monoclinic SnPbGe4S2Te4 in Cm, monoclinic, +3% biaxial (001) strain at constant perpendicular cell length by PBEsol => lowest optical phonon at the zone centre (negative if imaginary) 37.13 cm⁻¹
delta′-LiAl3 by r2SCAN => net magnetic moment 0.0 μB per atom
monoclinic Ca3Al2P4 in C2/c, monoclinic by r2SCAN with spin–orbit coupling => undoped Seebeck coefficient (900 K) 220 μV/K
rhombohedral In2(CN2)3 in R-3c, rhombohedral by r2SCAN => electrons per atom (filled shells, N 2p) 3.9, band centre from the valence band top (filled shells, N 2p) -3.38 eV
hexagonal CuTaS2 in P6_3mc, hexagonal by r2SCAN => absorption of a small sphere in water (400 to 700 nm) 11 μm²/μm³, absorption of a small sphere in water (700 to 1350 nm) 0.97 μm²/μm³
triclinic SiO2 in P1, triclinic, V_O⁰ center (site 7 of 8), 24-site supercell by HSE06 => calculated widest gap near the Fermi level 6.298 eV, calculated gap between filled and empty levels 6.298 eV [observed: undoped SiO2 (amorphous): band gap 8.8 eV (photoconductivity threshold taken as the gap)]
tetragonal SrMgAu2Zn in I-4m2, tetragonal by r2SCAN => wavelength (dip in reflectance) 580 nm, reflectance (dip in reflectance) 63 %
monoclinic Ga2AlNAs2 in Cm, monoclinic by r2SCAN => density of states within about 0.4 eV of the Fermi level 0.027 states/eV per atom